We ran PBE+D3(BJ) on orthorhombic SiS2 (uniaxially strained by +2.4% along [100]) and found that its bulk modulus is 17 GPa.

We ran r2SCAN on Pb(SCN)2 (space group P-4m2) and found that its calculated band gap is 2.00 eV.

When SnHgCa2 (space group Fm-3m, cubic) is calculated with r2SCAN, the volume is 27.9 Å³/atom.

We ran isotropic Eliashberg theory in PBEsol on Th2Al (space group I4/mcm) and found that its superconducting temperature by isotropic Eliashberg theory is 1.2 K. Measurements on Th2Al (I4/mcm) find a superconducting temperature of 0.1 K (C16 (Al2Cu type)).